First-principles data

Compound, Space group, Functional, θCW without 4f moments [K]
BaDyCo4O7, Cmc2_1, r²SCAN, -380